{"formula": "Li₂AgBi", "sg": "F4̄3m, #216", "xc": "Meep, on r²SCAN", "extinction ratio of the wire grid at 365 nm [dB]": 45.7, "TM transmittance of the wire-grid polarizer at 365 nm [%]": 61}
{"formula": "Sc₄SnS₂", "sg": "Cmcm, #63", "xc": "Meep, on r²SCAN", "extinction ratio of the wire grid at 365 nm [dB]": 20.7, "TM transmittance of the wire-grid polarizer at 365 nm [%]": 64}
{"formula": "ZrOsSb", "sg": "F4̄3m, #216", "case": "gap: HSE06, wavelength: 365, period: 100, width: 30, height: 150", "xc": "an index that was given by hand", "remark": "a lower bound, with an index that was given by hand", "extinction ratio of the wire grid at 365 nm [dB]": 67.6}